Computed values

Compound & Symmetry & Theory & Remark & Magnetization M [μB per atom] \\
\hline
Pt2Au2IrO5 & Pmn21 & r2SCAN & the magnetic order is undecided & 0.00 \\
Ba$_7$Fe$_5$Ge$_2$O$_{20}$ & No. 166 & r2SCAN+U & - & 0.18 \\